Simulation summary

C15 CaNi2 [Fd-3m] by r2SCAN => unit cell volume (Z = 8) 358.8 Å³
TiPr2O5 [#62] by r2SCAN => conventional cell volume (Z = 4) 486.1 Å³, volume per atom 15.19 Å³
PuCuCsTe3 [#63] by r2SCAN+rVV10 => unit cell volume (Z = 4) 831.6 Å³
Pb3SnCd2S6 [P-3m1] by r2SCAN => unit cell volume 578.0 Å³, number of atoms in the cell 24
CuHg2GaSe4 [Cm] by PET-OMAD-S (machine-learned potential) => unit cell volume 397.9 Å³, number of formula units Z 2
La2Te2S [#72] by PBE => unit cell volume (Z = 4) 675.6 Å³
PbSrNb2O6 [P4/mmm] by PBE => conventional cell volume (10 atoms) 134.4 Å³
NaGaSe2 [I-42d] by r2SCAN => unit cell volume (Z = 4) 422.6 Å³, volume per atom 26.41 Å³